Simulation summary

CaBr3 (space group P-1)
functional: r2SCAN+SOC
calculated VBM–CBM gap: 2.30 eV

HgZn2Se3 (space group Cc), holes
functional: r2SCAN+SOC
remark: The undoped crystal's own electrons and holes change the coefficient by 10 μV/K or more up to 10¹⁸ per cm³ at 900 K, and the second set's often at heavier doping and lower temperature too. Those values hang on the gap, and on giving electrons and holes the same relaxation time. r2SCAN usually makes a gap too narrow. HSE06 gives these bands a gap of 1.32 eV
peak thermoelectric power factor per relaxation time at room temperature: 7.5 ×10¹⁰ W/(m K² s)
peak thermoelectric power factor per relaxation time at 600 K: 26 ×10¹⁰ W/(m K² s)
peak thermoelectric power factor per relaxation time at 900 K: 47 ×10¹⁰ W/(m K² s)

Ag2HgSe2 (space group P-1, no. 2), Zn replacing Ag (ZnAg), 1 in 14
functional: HSE06
remark: doubtful: it includes the strain energy of another functional's geometry
substitution energy E_sub: 0.77 eV

Mg6BeB14O26F4 (space group F23, no. 196)
functional: r²SCAN
calculated density: 2.96 g/cm³
E_coh: 6.30 eV/atom

Cu3Cr8GeS16 (space group R3m)
functional: r²SCAN
D(EF): 0.29 per eV per atom

Mg2Pd3Sb (space group P-3m1), +1.2% biaxial strain in the (0001) plane
functional: r²SCAN
frequency of the lowest Γ-point optical mode (negative values denote imaginary frequencies): 65.18 cm-1

AgRu2(P2O7)2 (space group P-1, no. 2), at 300 K
functional: r²SCAN
percentage ratio of third-order to harmonic forces under classical thermal sampling: 14
percentage of lattice thermal conductivity from wave-like tunnelling: 19

Sr2ZnAs2 (space group Cmc2_1, no. 36)
functional: r2SCAN+SOC
remark: The undoped crystal's own electrons and holes change the coefficient by 10 μV/K or more up to 10¹⁸ per cm³ at 900 K, and the second set's often at heavier doping and lower temperature too. Those values hang on the gap, and on giving electrons and holes the same relaxation time. r2SCAN usually makes a gap too narrow. HSE06 gives these bands a gap of 1.12 eV
relaxation-time-normalized electrical conductivity of the undoped crystal at 600 K: 0.00064 ×10¹⁸ per Ω m s
relaxation-time-normalized electrical conductivity of the undoped crystal at 900 K: 0.019 ×10¹⁸ per Ω m s

CF5NS2 (space group P-1), at 3 GPa
functional: HSE06+BSE
binding energy of the lowest zero-momentum exciton: 3.059 eV

ScCoSi2 (space group Pnma, no. 62)
functional: r²SCAN
minimum cobalt–silicon bond distance d_min: 2.30 angstrom
minimum scandium–cobalt bond distance d_min: 2.70 angstrom

Mg8V5O16 (space group P1, no. 1)
functional: r2SCAN+U
formation energy relative to the convex hull: 44 meV atom⁻¹
calculated density: 3.98 g/cm³

KNaIn2Br4 (space group P2/m)
functional: r2SCAN+rVV10
electron effective mass: 0.66 m0

SnS (space group P4/nmm, no. 129)
functional: PBEsol
formation energy: -0.47 eV/atom
experimental value: SnS (Pnma): formation enthalpy = -100 kJ/mol, or -0.5182 eV/atom (298 K)

delta-Y2S3 (space group P2_1/m, no. 11)
functional: r²SCAN
low-frequency dielectric constant: 15.1

Mg2LaHgP3 (space group P63/mmc), +2.4% uniaxial strain along [11-20]
functional: r²SCAN
frequency of the lowest Γ-point optical mode (negative values denote imaginary frequencies): 23.08 cm-1

LaRuAl5 (space group P4/mmm, no. 123)
functional: r²SCAN
wavelength of the dip in R(λ): 580 nm
reflectance R(λ_dip): 45 %